Calculated properties

r2SCAN predicts that CuLaSb2 (space group No. 129) has a volume of the unit cell of 201.2 Å³ and a number of formula units Z of 2.